Computed values

Task: estimate the r²SCAN+U result for MoP4O12 (P-1).
Answer: bulk modulus B0 34 GPa

Task: estimate the DFT (r2SCAN) result for LaScAgGa (F-43m).
Answer: bulk modulus B0 68 GPa

Q: What does DFT (r2SCAN) give for MgTiZn (P4/nmm)?
A: The bulk modulus B0 is 63 GPa.

Task: estimate the DFT (r2SCAN) result for PtSbS (P2_13).
Answer: bulk modulus B0 109 GPa

Q: What does PET-OMat-S (machine-learned potential) give for elpasolite Cs2KInF6 (Fm-3m)?
A: The bulk modulus B0 is 30 GPa.

Task: estimate the DFT (r2SCAN) result for Nb4Zn (Fmmm).
Answer: bulk modulus B0 162 GPa

Task: estimate the r²SCAN+rVV10 result for IrIn4S2 (C2/m).
Answer: bulk modulus B0 46 GPa

Q: What does MACE-MPA-0 (machine-learned potential) give for Rb2AgInBr4 (P2/m)?
A: The bulk modulus B0 is 12 GPa.

Q: What does DFT (r2SCAN) give for BaCa2LaRh (P4/mmm)?
A: The bulk modulus B0 is 27 GPa.

Q: What does MACE-MPA-0 (machine-learned potential) give for Ca2Ga3 (Immm)?
A: The bulk modulus B0 is 38 GPa.

Q: What does r²SCAN+rVV10 give for YInTe2 (R3m)?
A: The bulk modulus B0 is 33 GPa.

Q: What does PET-OMat-S (machine-learned potential) give for Cs2SeS2 (Cmc21)?
A: The bulk modulus B0 is 11 GPa.